First-principles data

## Ag2Cd3P10 (space group R3m), H_{i}
HSE06 results
charge-state transition level (+1/−1) referenced to the VBM: 1.11 eV
charge-state transition level (+1/−1) under the CBM: 0.41 eV

## InOBr/ZrS2 bilayer
r²SCAN+rVV10 with HSE06 band edges results
remark: this method failed a lab check: barrier for holes
VBO (ZrS2 − InOBr): 0.954 eV